When In2VO5 (Cmcm) is calculated with PBEsol (remark: other calculations of this phase find no net moment), the total magnetic moment is 1.00 μB per formula unit.